PET-OMat-S (machine-learned potential) run on BaPbH6 (R-3m) finished: unit cell volume (hexagonal axes, Z = 3) = 339.4 Å³
MACE-MPA-0 (machine-learned potential) run on CuNi2Si (P4/mmm) finished: volume of the conventional unit cell = 44.37 Å³, number of atoms in the cell = 4
r2SCAN0 run on trigonal NaLi₂YP₂ (P3̄m1) finished: unit cell volume (6 atoms) = 104.5 Å³
DFT (PBE) run on fluorite-type SnO₂ finished: unit-cell volume (12 atoms) = 134.9 Å³
DFT (r2SCAN) run on LaTc3Si2 (P6/mmm) finished: cell volume V = 103.9 Å³, number of formula units Z = 1, volume per atom = 17.31 Å³
DFT (r2SCAN) run on rhombohedral Sr₃YIr₈ (R3m) finished: cell volume V (hexagonal axes, 36 atoms) = 673.6 Å³, volume per atom = 18.71 Å³
DFT (r2SCAN) run on CuSbSe (Pmn21) finished: unit cell volume (Z = 2) = 128.2 Å³, volume per atom = 21.37 Å³
r2SCAN+rVV10 run on monoclinic CsFeSe₂ (C2/m) finished: volume of the unit cell = 495.4 Å³, number of atoms in the cell = 16
DFT (r2SCAN) run on FeCoIr2 (P4mm) finished: unit cell volume = 51.76 Å³, number of atoms in the cell = 4
SevenNet-0 (machine-learned potential) run on tetragonal SrHfZn₂ (P4/mmm) finished: cell volume = 92.77 Å³, number of atoms in the cell = 4
DFT (r2SCAN) run on hexagonal Hf₁₃TaAs₁₄ (P6₃) finished: unit-cell volume (56 atoms) = 1098 Å³
DFT (r2SCAN) run on rhombohedral Pd₄CoCu₃O₈ (R3̄m) finished: unit cell volume (hexagonal axes) = 520.6 Å³, number of atoms in the cell = 48
DFT (PBEsol) run on orthorhombic Hf₄Nb₄MgIn (Cmmm) finished: conventional cell volume = 395.5 Å³, number of atoms in the cell = 20
SevenNet-0 (machine-learned potential) run on C40 WSi₂ finished: unit-cell volume (Z = 3) = 123.0 Å³, volume per atom = 13.66 Å³
DFT (r2SCAN) run on K3Nd2HoO6 (C2/m) finished: volume of the conventional unit cell (Z = 2) = 409.9 Å³
PET-MAD-S 1.6 (machine-learned potential) run on rock salt ScSe (Fm3̄m) finished: cell volume V = 162.3 Å³, number of formula units Z = 4